- SnZrTe4 (space group Cmc21): PET-OMAD-S (machine-learned potential) (remark: doubtful: it includes the strain energy of another functional's geometry) formation enthalpy -0.5 eV per atom
- In2ZnLa8 (space group C2/m): r2SCAN formation enthalpy -0.3 eV per atom
- AuNi3N (space group Pm-3m): PBEsol formation enthalpy -0.1 eV per atom
- lead(II) zirconate (space group Amm2): r2SCAN formation enthalpy -2.7 eV per atom
- Mo3Ti5 (space group Pmm2): r2SCAN formation enthalpy 0.0 eV per atom
- Cu2HfSc3 (space group P4mm): r2SCAN formation enthalpy -0.1 eV per atom
- PtCaAs (space group I41md): r2SCAN formation enthalpy -1.2 eV per atom
- Ca2Sr5Ba2 (space group C2/m): r2SCAN formation enthalpy 0.0 eV per atom
- Cu3SbSe3 (space group Pnma): PBE formation enthalpy -0.1 eV per atom; vs experiment: formation enthalpy = -164 kJ/mol (298 K, EMF)
- Pt3Pd3Ta4 (space group Cmmm): PBEsol formation enthalpy -0.5 eV per atom
- TaTi2Mo9 (space group Immm): vdW-DF-C09 (remark: doubtful: it includes the strain energy of another functional's geometry) formation enthalpy -0.1 eV per atom
- ZnAgPt2 (space group Pmmm): r2SCAN formation enthalpy -0.3 eV per atom
- Os7U4B6 (space group Im-3m): r2SCAN formation enthalpy -0.2 eV per atom
- NbSn2Te6 (space group Pcc2): r2SCAN+rVV10 formation enthalpy -0.3 eV per atom
- CaTlPO4 (space group P21/m): r2SCAN+rVV10 formation enthalpy -2.6 eV per atom
- Al4GeO8 (space group C2/m): r2SCAN formation enthalpy -3.0 eV per atom